With r2SCAN, we obtain for hexagonal ScGdO$_3$(11-20) surface [P6$_3$/mmc] (top layer ScGdO3, then ScGdO3, from the bulk band edges) a VBM depth below vacuum of 5.06 eV. With r2SCAN+rVV10, we obtain for orthorhombic Ca$_3$As$_4$(130) surface [Fdd2] (top layer Ca (out of 3 Ca), then half a layer of As and 2 As, from the bulk band edges) a VBM depth below vacuum of 3.68 eV.